We ran r²SCAN+rVV10 on ScIrS3 (P2/c, No. 13) and found that its volume is 17.6 Å³ per atom. We ran r2SCAN on NaCuC2 (P4/mmm, No. 123) (temp. 300 K) and found that its isochoric heat capacity is 1.91 MJ/(m³ K). We ran LDA on Ti3NbN2 (Imma, No. 74) (remark: doubtful: it includes the strain energy of another functional's geometry) and found that its energy of formation is -1.67 eV per atom. When CaY2PtO6 (P21/c) is calculated with r2SCAN, the highest polar longitudinal frequency is 697 cm-1.